Calculated properties

1. Y$_{2}$TeSe$_{2}$ (Immm), dysprosium dopant on an yttrium site, growth conditions most conducive to defect formation: r2SCAN+rVV10 with HSE06 band edges formation energy (charge +1, Fermi level at VBM) 0.04 eV, formation energy (charge 0, Fermi level at VBM) 0.07 eV
2. Mg4TiN4 (P-1), Ti on Mg's site, site 2i at 0.25 0.74 0.5, in the growth that favours it most: r2SCAN with HSE06 band edges (remark: further charges may be stable) formation energy (charge +2, Fermi level at VBM) -3.10 eV